According to HSE06+D3(BJ), Pt4SSe4Te3 (#8) has a cell volume V of 490.9 Å³ and a number of atoms in the cell of 24.
According to r2SCAN+rVV10, Br4CuGa (#112) has a cell volume V (12 atoms) of 335.2 Å³ and a volume per atom of 27.93 Å³.
At the r²SCAN level, C3GeSi6Sn2 (#42) shows a cell volume V of 856.3 Å³ and a number of atoms in the cell of 48.
At the PET-OMat-S (machine-learned potential) level, N2Sr3 (#164) shows a cell volume V of 129.5 Å³ and a number of atoms in the cell of 5.
At the optB88-vdW level, Ni2P (#189) shows a cell volume V (9 atoms) of 101.7 Å³.
At the PET-OMAD-S (machine-learned potential) level, BrHSSr (#186) shows a cell volume V (Z = 2) of 216.4 Å³ and a volume per atom of 27.05 Å³.
According to GGA-PBEsol, BaO6Ru2 (#55) has a cell volume V of 227.4 Å³, a number of atoms in the cell of 18 and a volume per atom of 12.63 Å³.
According to r²SCAN, Co3Ga2Ge2 (#71) has a cell volume V of 180.3 Å³, a number of atoms in the cell of 14 and a volume per atom of 12.88 Å³.